rhombohedral Sr2RhZn (R3m)
functional: GGA-PBEsol
formation energy: -0.30 eV per atom

tetragonal MnCo2Ga4 (P4/mmm)
functional: PET-OMat-S (machine-learned potential)
formation energy: -0.23 eV per atom

HfFeGe (P-62m)
functional: r²SCAN
formation energy: -0.54 eV per atom

cubic Cr4AgZnO8 (F-43m)
functional: HSE
formation energy: -1.87 eV per atom

hexagonal Sr3Ga2Al3 (P63/mmc)
functional: r²SCAN
formation energy: -0.43 eV per atom

monoclinic CuCoMnSe3 (P21/m)
functional: r2SCAN+rVV10
formation energy: -0.39 eV per atom

orthorhombic Tl2TeS3 (Pnma)
functional: r2SCAN+rVV10
formation energy: -0.28 eV per atom

trigonal RbAgHfF6 (P-31c)
functional: r²SCAN
formation energy: -3.21 eV per atom